DFT results

Calculations on BiIn2LaO6 (Pmn21, No. 31) with r2SCAN-L (remark: doubtful: it includes the strain energy of another functional's geometry) yield a mixing energy relative to BiInO3 and LaInO3 in the Pnma structure of 4.708 meV atom⁻¹.